| Crystal | Space group | System | Method | Remark | Result |
|---|---|---|---|---|---|
| zirconium molybdate | C2/m, No. 12 | V_O defect, crystallographic site 4i, (x, y, z) = (0.16, 0, 0.28) | DD-RSH-CAM | further charges may be stable | emission width at 300 K (hole capture at charge +1) 0.86 eV |
| CoPt₂ | I4₁/amd, No. 141 | - | DFT-r2SCAN | - | plasma frequency 4.45 eV; rms Fermi velocity 3.65 ×10⁵ m/s; resistivity times mean free path 11.3 ×10⁻¹⁶ Ω m²; lowest plasma frequency 4.09 eV; highest plasma frequency 4.63 eV; resistivity times mean free path along best axis 10.3 ×10⁻¹⁶ Ω m² |
| Pd4Au3Ga2 | C2/m | - | DFT-r2SCAN | - | colour CIELAB (L*) 79; colour CIELAB (a*) 3; colour CIELAB (b*) 9; colour CIELAB (C*) 9 |
| BaCa₆O(PO₄)₄ | R3̄m, No. 166 | - | DFT-r2SCAN | - | gap slope with pressure 43.8 meV/GPa; theoretical gap slope with log volume -4.34 eV; theoretical least direct gap slope with log volume -4.31 eV; hydrostatic bulk modulus 99.1 GPa |
| RbLiUTe3 | Cmcm | - | r2SCAN+rVV10 | - | formation energy -1.18 eV/atom |
| HTeO₃ | Pna2₁, No. 33 | - | r2SCAN+SOC | - | r2SCAN gap with the coupling 3.09 eV |
| TiV7O16 | P1 | - | DFT-HSE06 | - | largest spin moment on one atom 0.862 μB |
| Ca₃HfTiO₇ | I4mm, No. 107 | - | DFT-r2SCAN | - | hole mass (harmonic mean over directions) 1.355 m_e |